Calculated properties

Nb2TaMo in Cmm2 by PBEsol+DMFT => γ 10.032 mJ/(mol K²)